## CsMnNbO4 (space group #82)
r2SCAN+U results
min(donor d weight at VB edge, acceptor d weight at CB edge): 2 %

## MnTaO3F (space group #7)
r2SCAN+U results
min(donor d weight at VB edge, acceptor d weight at CB edge): 54 %